Computed values

According to MS2, Cu1 Mn1 O2 (P-1) (+1% uniaxial deformation along [100]) has a net moment of 0.00 μB/atom.